Calculated properties

Formula  Symmetry  Method  Total magnetic moment per atom [μB per atom]
PtCo4Ni  P3m1  MS-PBEl  1.35